Computed values

Hf4C3P (R-3m) | r²SCAN | unit cell volume (hexagonal axes) 330.5 Å³ | number of atoms in the cell 24
CaK3Mn4O16SrY3 (P-1) | r²SCAN | unit cell volume (Z = 2) 696.1 Å³ | volume per atom 12.43 Å³
B4HTi4 (Pmm2) | r²SCAN | cell volume V (9 atoms) 86.31 Å³ | volume per atom 9.590 Å³
LiSTl (P4/nmm) | r²SCAN | unit cell volume 133.2 Å³ | number of atoms in the cell 6 | volume per atom 22.20 Å³
TiV5 (Cmmm) | MACE-MPA-0 (machine-learned potential) | unit-cell volume (Z = 2) 166.5 Å³ | volume per atom 13.87 Å³
BeP (C2/m) | B1WC | cell volume (Z = 4) 116.1 Å³ | volume per atom 14.51 Å³
SiC (Ama2) | PBEsol | unit cell volume (16 atoms) 177.6 Å³
Mo4Re3Si22W4 (Cm) | r²SCAN | unit-cell volume (66 atoms) 875.8 Å³
NaLa2TaO6 (R3) | r²SCANh | volume of the conventional unit cell (hexagonal axes, Z = 3) 419.7 Å³
tribarium silicate (I4/mcm) | r²SCAN | unit cell volume (36 atoms) 600.8 Å³
C2NbTi (P4/mmm) | r²SCAN | cell volume V (Z = 1) 43.41 Å³ | volume per atom 10.85 Å³
HfMgN2 (R-3m) | GAM | conventional cell volume (hexagonal axes, Z = 3) 136.5 Å³
Al10As3Ga2P5Sb4 (Cm) | r²SCAN | unit-cell volume (48 atoms) 1147 Å³
GaInSe2 (P3m1) | LDA | volume of the conventional unit cell 209.5 Å³ | number of formula units Z 2
ilmenite CdSnO3 (R-3) | PET-MAD-S 1.6 (machine-learned potential) | unit cell volume (hexagonal axes, 30 atoms) 390.2 Å³
GeSe4Sn2Zn (Pm) | r²SCAN+rVV10 | cell volume V (Z = 1) 210.4 Å³
dirubidium molybdate (C2/m) | r²SCAN | cell volume (Z = 4) 567.0 Å³
Sr2SiS4 (P21) | r²SCANh | unit-cell volume 345.7 Å³ | number of atoms in the cell 14
Sc2SrSnO6 (R3) | PBEsol | unit cell volume (hexagonal axes) 383.1 Å³ | number of formula units Z 3
SiTe3Y (P21/c) | r²SCAN+rVV10 | unit cell volume 603.2 Å³ | number of formula units Z 4 | volume per atom 30.16 Å³
AsBi5Sb2Se4Te8 (Pm) | rev-vdW-DF2 | volume of the conventional unit cell (Z = 1) 627.6 Å³ | volume per atom 31.38 Å³
OsReTa (I4mm) | r²SCAN | cell volume 94.14 Å³ | number of atoms in the cell 6
Ca4Al6WO16 (I-4) | r²SCAN | volume of the unit cell (54 atoms) 808.9 Å³
LaNb2O8Sc (I-4) | PBE | volume of the conventional unit cell 306.8 Å³ | number of formula units Z 2
RhCo2Cu2Al5 (C2/m) | PBEsol | volume of the unit cell (Z = 2) 265.7 Å³ | volume per atom 13.29 Å³
Bi4O18Si5Zr (Pm) | HSE06 | unit-cell volume 405.4 Å³ | number of formula units Z 1 | volume per atom 14.48 Å³
NbTaW (Amm2) | r²SCAN+SOC | volume of the unit cell 206.1 Å³ | number of formula units Z 4
GaLaPd2 (R-3m) | AM05 | conventional cell volume (hexagonal axes) 240.7 Å³ | number of atoms in the cell 12
AlAs4BGa2 (P3m1) | PBEsol | unit cell volume (Z = 1) 163.1 Å³
geikielite (magnesium titanium trioxide) (R-3) | rigid-ion Morse (force field) | unit cell volume (hexagonal axes, Z = 6) 317.0 Å³
CrHfN3Ti (P3m1) | PBE | unit cell volume 60.26 Å³ | number of atoms in the cell 6 | volume per atom 10.04 Å³
TaTi2C3 (P4/nmm) | PET-OMat-S (machine-learned potential) | volume of the unit cell 127.1 Å³ | number of formula units Z 2